{"compound": "SrLa2HfO6", "space_group": "R3", "method": "HSE06", "calculated band gap [eV]": 5.77}
{"compound": "double perovskite Ba₂InNbO₆", "method": "HSE06", "calculated band gap [eV]": 5.12}
{"compound": "ZnAl2S4", "space_group": "Pm", "experiment": "ZnAl2S4 (spinel, Fd-3m): band gap 3.42 eV", "method": "HSE06", "calculated band gap [eV]": 3.03}
{"compound": "NaNbMo₂S₆", "space_group": "P3̄", "method": "HSE06", "calculated band gap [eV]": 1.03}
{"compound": "Rh₅Co", "space_group": "P3̄m1", "system": "+0.5% biaxial strain in the (0001) plane", "method": "HSE06", "calculated band gap [eV]": 0.00}
{"compound": "Sc₄Ni₂PdAu", "space_group": "R3̄m", "method": "r2SCAN", "calculated band gap [eV]": 0.00}
{"compound": "Ta2Nb3Mo2", "space_group": "R-3m", "method": "r2SCAN", "calculated band gap [eV]": 0.00}
{"compound": "BaCa4Cd", "space_group": "P4/mmm", "method": "AM05", "calculated band gap [eV]": 0.00}